HSE06 predicts that interstitial Li diffusion in hexagonal La2O3 (1+ charge state) (remark: The lowest form's or the saddle's largest moves, in the smaller cell and then in HSE06, add up to over 0.8 Å, so HSE06's value is less sure; this method missed its lab check) has a migration barrier (within the (0 0 1) plane) of 0.26 eV.

r2SCAN+rVV10 gives cubic CsSnBr3 in #221 an elastic constant (C11) of 55.8 GPa, an elastic constant (C12) of 7.6 GPa and an elastic constant (C44) of 5.8 GPa.